DFT results

Calculations on tetragonal NbRh2Cu [No. 123] with LDA yield a volume of the unit cell (4 atoms) of 54.17 Å³.
With vdW-DF3-opt2, we obtain for rhombohedral Be [No. 166] a unit cell volume (hexagonal axes) of 70.29 Å³, a number of atoms in the cell of 9 and a volume per atom of 7.810 Å³.
With PW91, we obtain for rhombohedral TaZrSi2 [No. 166] a unit cell volume (hexagonal axes) of 219.7 Å³ and a number of atoms in the cell of 12.
With r2SCAN+U, we obtain for monoclinic VO(AsO4) [No. 9] a volume of the unit cell of 367.1 Å³, a number of atoms in the cell of 28 and a volume per atom of 13.11 Å³.
With LDA, we obtain for cubic Al3InN4 [No. 221] a cell volume of 75.00 Å³ and a number of formula units Z of 1.
Calculations on trigonal YCuS2 [No. 156] with GGA-PBEsol yield a unit cell volume (4 atoms) of 78.06 Å³.
Calculations on MgGeP2 [I-42d] with SevenNet-0 (machine-learned potential) yield a unit cell volume of 362.0 Å³ and a number of formula units Z of 4.
With r²SCAN, we obtain for monoclinic Y5Pd2 [No. 15] a unit cell volume of 773.4 Å³ and a number of atoms in the cell of 28.
With HSE12s, we obtain for PtAu3 [P4/mmm] a volume of the conventional unit cell (Z = 1) of 67.56 Å³.
Calculations on BaCdO2 [Pnma] with r²SCAN yield a cell volume V (16 atoms) of 270.7 Å³ and a volume per atom of 16.92 Å³.
Calculations on 2H-AgGaO2 with r2SCAN+rVV10 yield a unit-cell volume of 94.72 Å³ and a number of atoms in the cell of 8.
Calculations on monoclinic PCl3·H2O [No. 4] with r2SCAN+D4 yield a cell volume of 286.0 Å³ and a number of atoms in the cell of 14.
With r²SCAN, we obtain for TaCl3 [C2/m] a volume of the unit cell (Z = 4) of 390.6 Å³.
With r2SCAN+rVV10, we obtain for 6H-CdI2 [P3m1] a unit cell volume of 322.9 Å³ and a number of formula units Z of 3.
With optPBE-vdW, we obtain for Cr2Ni [Fd-3m] a unit cell volume of 283.4 Å³ and a number of formula units Z of 8.
With r²SCAN, we obtain for hexagonal Ti2Nb3N5 [No. 187] (remark: doubtful) a unit cell volume (Z = 1) of 104.5 Å³.
Calculations on BaSrZrTiO6 [F-43m] with GGA-PBE yield a cell volume V (40 atoms) of 546.2 Å³.
With r²SCAN, we obtain for tetragonal Ti4MnMoNi2 [No. 123] a volume of the unit cell (8 atoms) of 111.0 Å³.
Calculations on cubic ZrS2 [No. 227] with GGA-PBEsol yield a unit-cell volume of 1091 Å³ and a number of formula units Z of 16.
With r²SCAN, we obtain for monoclinic Ni5O8 [No. 12] a unit cell volume of 242.6 Å³, a number of formula units Z of 2 and a volume per atom of 9.330 Å³.
With r²SCAN, we obtain for AlF [P1] a volume of the unit cell (Z = 39) of 999.2 Å³.
Calculations on monoclinic GeAsS3 [No. 12] with rev-vdW-DF2 yield a unit cell volume (20 atoms) of 458.6 Å³.
Calculations on pyrite-type OsS2 [No. 205] with LAK yield a volume of the unit cell of 184.5 Å³, a number of formula units Z of 4 and a volume per atom of 15.38 Å³.
Calculations on monoclinic Ag2MoI4O14 [No. 15] with PBE+D3 yield a cell volume of 1237 Å³ and a number of atoms in the cell of 84.
With HISS+SOC, we obtain for monoclinic SnSb2O6 [No. 15] a unit-cell volume of 447.8 Å³ and a number of atoms in the cell of 36.
With GGA-PBEsol, we obtain for monoclinic Na2MgZrSe4 [No. 10] a cell volume V of 181.0 Å³, a number of formula units Z of 1 and a volume per atom of 22.63 Å³.
With optB86b-vdW, we obtain for trigonal TiTaNbRu3 [No. 156] a volume of the unit cell (6 atoms) of 91.69 Å³.
Calculations on hexagonal CsMgBr3 [No. 194] with LAK yield a volume of the unit cell (Z = 2) of 328.6 Å³.
With r²SCAN, we obtain for hexagonal Nb2VOs3 [No. 194] a unit-cell volume of 187.0 Å³ and a number of atoms in the cell of 12.
With r2SCAN+SOC, we obtain for Sc2RuAg2 [I4/mmm] a volume of the conventional unit cell (10 atoms) of 177.1 Å³.
With GGA-PBEsol, we obtain for monoclinic YScAlN3 [No. 12] a unit cell volume of 274.0 Å³, a number of atoms in the cell of 24 and a volume per atom of 11.42 Å³.
Calculations on orthorhombic InAl2Bi3 [No. 44] with GGA-PBEsol yield a cell volume (Z = 2) of 406.1 Å³.